Mn8Ge in #69, (001) slab / r²SCAN / surface energy per unit area: 1.36 J m⁻²
Ba4Cu2O7 in P21/c, (001) surface, ending in O over Ba, O and Cu / r²SCAN / surface energy per unit area: 0.82 J m⁻²
LaSbO4 in #14, (210) slab / r²SCAN / surface energy per unit area: 1.18 J m⁻²
Sc3Sb2Se in #164, (01-12) slab / r²SCAN / surface energy per unit area: 0.53 J m⁻²